DFT results

## Ba2LaCu2VO8 [P4/mmm]
DFT-HSE06 results
sizes of the largest moments within atomic spheres (Cu): 0.67 μB